Computed values

Within LDA, UHg₂ (P6/mmm, No. 191) (remark: other calculations of this phase find no net moment) is found to have a magnetic moment per formula unit of 2.96 μB.
Within r²SCAN+rVV10, MnFe₂S₄ (Fd3̄m, No. 227) is found to have a magnetic moment per formula unit of 5.0 μB.
SrV₁₀O₁₅ (Cmce, No. 64) was studied in r2SCAN (remark: the magnetic order is undecided), where its magnetic moment per formula unit equals 4.00 μB.
Within PBE0, dolomite-type MgSn(BO₃)₂ is found to have a magnetic moment per formula unit of 0.00 μB.